monoclinic TiPtCu2 (P2_1/m) was studied in HSE06, where its unit cell volume equals 110.7 Å³, its number of atoms in the cell equals 8 and its volume per atom equals 13.84 Å³.

trigonal InAl3P3Bi (P3m1) was studied in GFN1-xTB (tight binding), where its unit cell volume (Z = 1) equals 207.2 Å³.

Ba3ZrTi2S9 (P4mm) was studied in r2SCAN, where its unit cell volume equals 353.4 Å³ and its number of formula units Z equals 1.

Within PET-OMat-S (machine-learned potential), tetragonal SrPdZnSi2 (I-4m2) is found to have a unit cell volume of 187.9 Å³ and a number of atoms in the cell of 10.

Within rSCAN, hexagonal LaNiAl (P-6m2) is found to have a unit cell volume of 65.81 Å³ and a number of atoms in the cell of 3.

Hf3ZrO8 (C2/c) was studied in r2SCAN, where its unit cell volume equals 676.8 Å³ and its number of formula units Z equals 4.

Within PBEsol, orthorhombic ruthenium diboride is found to have a unit cell volume (6 atoms) of 53.08 Å³ and a volume per atom of 8.847 Å³.

tetragonal RuRh2In3 (P4/mmm) was studied in PBEsol, where its unit cell volume equals 97.18 Å³, its number of atoms in the cell equals 6 and its volume per atom equals 16.20 Å³.

orthorhombic Zr4Co5RhNi6 (Fmmm) was studied in PET-OMat-S (machine-learned potential), where its unit cell volume (Z = 4) equals 848.9 Å³ and its volume per atom equals 13.26 Å³.

trigonal Ca2PaN2 (P-3m1) was studied in vdW-DF-cx, where its unit cell volume (Z = 1) equals 95.80 Å³.

rhombohedral CaInAsS (R3m) was studied in PET-MAD-S 1.6 (machine-learned potential), where its unit cell volume (hexagonal axes) equals 359.7 Å³ and its number of formula units Z equals 3.

trigonal B2Al4N5As (P3m1) was studied in r2SCAN, where its unit cell volume (12 atoms) equals 129.4 Å³.